First-principles data

[r²SCAN's harmonic phonons] Li2SrSe2 [P-3m1]: zero-point renormalization of the band gap at fixed lattice parameters (r2SCAN phonons) = -170 meV, electron–phonon band gap shift at room temperature from r2SCAN phonons, excluding thermal expansion = -267 meV